Computed values

At the r2SCAN+rVV10 level, the (10-110) surface of TaSe2 in R-3m (ending in half a plane of Se over Ta) shows a tensile surface stress averaged over directions of 0.3 N/m. At the DFT (r2SCAN) level, the (110) facet of cubic Ir3Si7 in No. 229 (half a plane of Si termination above IrSi) shows a tensile surface stress averaged over directions of 2.3 N/m.